TM predicts that ordered MgGe₂TeS₀.₅Se₁.₅ (Cm) (remark: doubtful: it includes the strain energy of another functional's geometry) has an energy relative to the composition-weighted average of Mg₂Ge₄S₃Se₃ and Mg₂Ge₄Te₃Se₃ in their Cm forms of -9.434 meV per atom.

r2SCAN+rVV10 gives CaMg₂SbAs (P3m1) (600 K) a heat-carrier mean free path (median) of 17 nm, a κ-weighted median phonon speed of 2.5 km/s and a κ-weighted median phonon relaxation time of 5.8 ps.

HSE06 hybrid DFT predicts that C2H5CuO4P (P21/c) has a calculated band gap of 4.21 eV.

r2SCAN meta-GGA predicts that Hf₁₀Ga₃Sb₃ (P-62m) has a Hf 5d orbital occupancy per atom of 3.1, an occupied Hf 5d band center relative to the Fermi level of -2.12 eV, a Ga 4s orbital occupancy per atom of 1.1, an occupied Ga 4s band center relative to the Fermi level of -6.87 eV, a Ga 4p orbital occupancy per atom of 2.6 and an occupied Ga 4p band center relative to the Fermi level of -2.54 eV.